Simulation summary

Task: estimate the the study of adsorption in HSE06 (starting from r²SCAN's structures) result for the (101) face of Ca<sub>2</sub>Cu<sub>2</sub>HfS<sub>5</sub> (space group C2/m) (remark: at this coverage).
Answer: energy of hydrogen adsorption with the Heyd–Scuseria–Ernzerhof (HSE06) functional 0.17 eV